Crystal & Functional & Remark & Result \\
\hline
Ni$_{3}$Se$_{2}$ (10$\bar{1}$1)/Tl (0001) interface & r²SCAN+rVV10 & - & interfacial work of separation 1.03 J m-2; shortest distance across the interface 2.73 Å; work function of the film minus that of the substrate 0.948 eV \\
Ge (110)/ZrMo$_{2}$O$_{8}$ (001) interface & r²SCAN+rVV10 & - & interfacial work of separation 0.837 J m-2; shortest distance across the interface 1.81 Å; interface dipole potential step ΔV -0.584 eV \\
ZrNi$_{3}$ (10$\bar{1}$0)/AgLaOS (103) interface & r²SCAN+rVV10 & this method failed a lab check: work of separation & interfacial work of separation 2.37 J m-2 \\
ScPt (110)/CeO$_{2}$ (111) interface & r²SCAN+rVV10 & this method failed a lab check: work of separation & interfacial work of separation 2.15 J m-2 \\
I4/mmm Cs2HgO2(001) on P4/mbm RbAlF4(001) & r²SCAN+rVV10 & - & interfacial work of separation 0.37 J m-2; shortest distance across the interface 2.56 Å; interface dipole potential step ΔV 1.06 eV \\
Pbca ZnAs(010) on R-3 ZnSnF6(01-12) & r²SCAN+rVV10 & - & interfacial work of separation 0.27 J m-2; shortest distance across the interface 2.16 Å; interface dipole potential step ΔV -0.86 eV \\
Ir (100)/FeGa$_{3}$ (001) interface & r²SCAN+rVV10 & this method failed a lab check: work of separation & interfacial work of separation 4.57 J m-2 \\
Ba$_{3}$As$_{2}$O$_{8}$ (01$\bar{1}$2)/Li$_{2}$Te (110) interface & r²SCAN+rVV10 & - & interfacial work of separation 0.707 J m-2; shortest distance across the interface 1.82 Å; interface dipole potential step ΔV -1.00 eV \\
Zr$_{3}$O (0001)/Cu$_{3}$Al (001) interface & r²SCAN+rVV10 & - & interfacial work of separation 3.65 J m-2; shortest distance across the interface 2.52 Å; work function of the film minus that of the substrate -0.50 eV \\
NiAl (111)/AlB$_{2}$ (0001) interface & r²SCAN+rVV10 & - & interfacial work of separation 3.31 J m-2; shortest distance across the interface 2.22 Å; work function of the film minus that of the substrate -0.10 eV \\
Ta$_{4}$AlC$_{3}$ (0001)/Sr$_{3}$SiO$_{5}$ (110) interface & r²SCAN+rVV10 & this method failed a lab check: work of separation & interfacial work of separation 1.32 J m-2 \\
PrMg (110)/Y$_{4}$C$_{5}$ (100) interface & r²SCAN+rVV10 & - & interfacial work of separation 1.38 J m-2; shortest distance across the interface 2.45 Å; work function of the film minus that of the substrate 0.00439 eV \\